DFT results

A neutral Cd vacancy in MgCd2SSe2 [Immm] (30-atom cell, from the pure elements) was studied in SevenNet-l3i5 (machine-learned potential), where its formation energy equals 1.90 eV.
Pt3GaGe5 [Imm2] was studied in r2SCAN, where its shear modulus G equals 26 GPa and its Young's modulus equals 74 GPa.
Within r2SCAN, CoTeS2 [R-3m] is found to have an a of 3.421 Å and a length of lattice vector c of 22.70 Å.
Within r2SCAN, Ta3Nb3Pt2 [R32] (1 + 1 superlattice) is found to have a density of 14.57 g cm⁻³, a mean NN distance of 2.653 Å, an a of 7.305 Å, a length of lattice vector c of 8.967 Å, a Nb–neighbour distance averaged over the 14 closest atoms of 3.005 Å and a Ta–neighbour distance averaged over the 14 closest atoms of 3.003 Å.
Within r2SCAN+rVV10 with HSE06 band edges, a Cr dopant on a Sn site (Cr_Sn) in BaAu2SnS4 [C2221] (remark: further charges may be stable) is found to have a ZPL energy for hole capture by the -1 charge state of 0.79 eV, a Franck-Condon shift dFC for capture of a hole by a center of charge -1 of 0.42 eV, an average phonon energy for hole capture in charge state -1 of 20 meV, a lower bound to the Huang-Rhys S factor for hole capture at a centre in charge state -1 of 21.2, a classical nonradiative hole-trapping barrier (defect charge -1 before capture) of 0.08 eV and a peak emission energy Eem for hole capture at charge -1 (if radiative) of 0.37 eV.
KTiSn2Cl8 [P2/m] was studied in HSE06, where its calculated lowest direct bandgap equals 2.57 eV and its calculated electronic band gap Eg with SOC included equals 2.53 eV.
A Te-on-Cd antisite defect (Te_Cd) in Cd4Te3Se [P-43m] (growth conditions giving the lowest defect formation energy) was studied in r2SCAN+rVV10 with HSE06 band edges, where its formation energy in the +2 charge state with the Fermi level at the valence band maximum equals 0.86 eV, its formation energy in the +1 charge state with the Fermi level at the valence band maximum equals 1.09 eV, its formation energy in the 0 charge state with the Fermi level at the valence band maximum equals 1.48 eV, its formation energy in the -1 charge state with the Fermi level at the valence band maximum equals 3.01 eV and its formation energy in the -2 charge state with the Fermi level at the valence band maximum equals 4.44 eV.
Within r2SCAN+rVV10 with HSE06 band edges, Fm-3m Ag(110) on Fddd Ag2SO4(011), fit 2 (remark: this method failed a lab check: a barrier's change between two metals on one substrate) is found to have an n-type Schottky barrier of 1.54 eV and a p-type Schottky barrier of 1.63 eV.
a Ca3Au/a-SiO2 gate stack was studied in r2SCAN (remark: a learned potential made the glass), where its WF_eff equals 3.160 eV and its work function of the separated electrode equals 2.683 eV.
MgP [P42/mnm] was studied in r2SCAN, where its average longitudinal optical (LO) phonon energy equals 44 meV.
Within r2SCAN+U, Mg14ZnMnO16 [Pmmm] is found to have a formation enthalpy of -2.88 eV atom⁻¹.
Within N12, Hf2Zr2Al3 [P6/mmm] (biaxially strained by +2% in the (0001) plane, cell otherwise fixed) is found to have a DOS near EF (about ±0.2 eV) of 0.480 states/eV per atom, an E_strained − E_unstrained of 12.16 meV/atom and a direction-averaged in-plane stress σip (positive for tension) of 5.221 GPa.
B3As2Sb [I-4m2] (+2.25% shear strain between [001] and [110]) was studied in PBEsol, where its lowest ω_opt(Γ) (< 0 if imaginary) equals 132.0 1/cm, its average lattice thermal conductivity at room temperature equals 279.4 W/(m·K), its phonon thermal conductivity κph in the plane normal to c at room temperature equals 337.4 W/(m·K) and its lattice thermal conductivity (κxx + κyy + κzz)/3 at room temperature with one isotope per element equals 335.0 W/(m·K).
Within MACE-MPA-0 (machine-learned potential), C substituting for N (site 4 of 4) in In2Ga3AlN6 [R3] (1 in 12) is found to have a substitution energy E_sub of 2.51 eV.
YScCF2 [P3m1] (for T = 300 K) was studied in r2SCAN, where its frequency ω at which the normalized cumulative κL of 100 nm grains reaches 50% equals 105 1/cm and its frequency ω at which the normalized cumulative κL of 100 nm grains reaches 90% equals 342 1/cm.
the fluorite-type AuIn2(111) surface (terminated by In over Au) was studied in r2SCAN, where its surface relaxation Δz of the outer In atoms (relative to the slab center, outward positive) equals 0.03 Å.